Calculated properties

Ba2VS4 [I4/mmm] by r2SCAN with spin–orbit coupling => vanadium orbital moment m_orb for S ∥ c -0.020 Bohr magnetons, orbital magnetic moment of vanadium with spins along the a axis -0.022 Bohr magnetons
YCo2NiB [P4/mmm] by r2SCAN with spin–orbit coupling => μ_orb of Co (spins ∥ [110]) 0.042 Bohr magnetons